Calculated properties

Crystal; Symmetry; Theory; Result
Sr2GeS4; P2_1; DFT (r2SCAN); "unit cell volume (Z = 2) 378.7 Å³; volume per atom 27.05 Å³"
magnesium zinc selenide (Mg3ZnSe4); P-43m; PET-OMAD-S (machine-learned potential); unit cell volume (8 atoms) 201.5 Å³
strontium magnesium nitride (SrMg2N2); P-3m1; hybrid DFT (HSE06); "unit cell volume 71.25 Å³; number of atoms in the cell 5; volume per atom 14.25 Å³"
NaRbBi2Se4; C2; DFT (r2SCAN); "unit cell volume 527.0 Å³; number of atoms in the cell 16"
AlVTe2O8; P21/c; vdW-DF-cx; unit cell volume (Z = 4) 607.2 Å³
tantalum nitride (Ta4N5); I4/m; SevenNet-l3i5 (machine-learned potential); unit cell volume (18 atoms) 204.5 Å³
Zn3(TeO3)2Cl2; C2/m; r²SCAN+rVV10; unit cell volume (Z = 2) 441.2 Å³
TaV3Pt4Al4 intermetallic; P-43m; HISS; "unit cell volume 202.4 Å³; number of formula units Z 1"
KHg2InSe4; I222; DFT (r2SCAN); "unit cell volume 503.5 Å³; number of atoms in the cell 16"
magnesium zinc selenide (MgZnSe2); Cm; SG4; "unit cell volume 193.5 Å³; number of atoms in the cell 8; volume per atom 24.19 Å³"
strontium bismuth iodide (Sr2BiI); I4_1/amd; r²SCAN+rVV10; "unit cell volume 632.5 Å³; number of formula units Z 4"
rhodium trifluoride; R-3c; DFT (PBEsol); unit cell volume (hexagonal axes, 24 atoms) 280.5 Å³